DFT results

Q: What does r²SCAN+rVV10 give for SnGaBa2P [P21/m] (evaluated at temperature T = 300 K)?
A: The 50% quantile of the κL-weighted phonon frequency distribution is 39 1/cm and the 90% quantile of the κL-weighted phonon frequency distribution is 79 1/cm.

Task: estimate the r²SCAN result for PrCuS2 [P21/c] (at 300 K).
Answer: 50% quantile of the κL-weighted phonon frequency distribution 34 1/cm and 90% quantile of the κL-weighted phonon frequency distribution 118 1/cm

Task: estimate the r²SCAN result for MoN2 [P63/mmc] (evaluated at temperature T = 600 K).
Answer: 50% quantile of the κL-weighted phonon frequency distribution 161 1/cm and 90% quantile of the κL-weighted phonon frequency distribution 281 1/cm

Task: estimate the r²SCAN+rVV10 result for W3CrS8 [P-6m2] (evaluated at temperature T = 300 K).
Answer: 50% quantile of the κL-weighted phonon frequency distribution 102 1/cm and 90% quantile of the κL-weighted phonon frequency distribution 150 1/cm

Task: estimate the r²SCAN result for AlYO2S [P4mm] (evaluated at temperature T = 600 K).
Answer: 50% quantile of the κL-weighted phonon frequency distribution 96 1/cm and 90% quantile of the κL-weighted phonon frequency distribution 363 1/cm

Task: estimate the r²SCAN result for TaGaO4 [Pna21] (evaluated at temperature T = 300 K).
Answer: 50% quantile of the κL-weighted phonon frequency distribution 60 1/cm and 90% quantile of the κL-weighted phonon frequency distribution 259 1/cm

Q: What does r²SCAN+rVV10 give for BaGeP2 [I-42d] (evaluated at temperature T = 300 K)?
A: The 50% quantile of the κL-weighted phonon frequency distribution is 40 1/cm and the 90% quantile of the κL-weighted phonon frequency distribution is 122 1/cm.

Task: estimate the r²SCAN result for SrMnN2 [P21/c] (at 600 K).
Answer: 50% quantile of the κL-weighted phonon frequency distribution 56 1/cm and 90% quantile of the κL-weighted phonon frequency distribution 224 1/cm